[PET-MAD, anharmonic (SCPH), on a structure that the potential relaxed and DFT didn't] RbCd2SbTe [P3m1], temperature: 600: vibrational free energy at 600 K by SCPH in a learned potential = -264.5 meV per atom, vibrational entropy at 600 K by SCPH in a learned potential = 337.0 J/(mol K), temperature from which it is stable by SCPH in a learned potential = 0.0 K